crystal & symmetry & functional & electron DOS effective mass [m_0] & CB effective density of states at 300 K [per cm³] & CB1–CB2 separation [eV] & effective hole mass [m_0] & density-of-states mass m_d* for holes [m_0] & N_V (300 K) [per cm³] \\
\hline
Li2B2S5 & Cmcm & DFT (r2SCAN) & 5.1 & 2.9e+20 & 0.00 & 2.1 & 3.9 & 1.9e+20 \\
monoclinic C12H13BrO3 & P21 & r²SCAN+rVV10 & 10 & 7.9e+20 & 0.00 & 10 & 15 & 1.4e+21 \\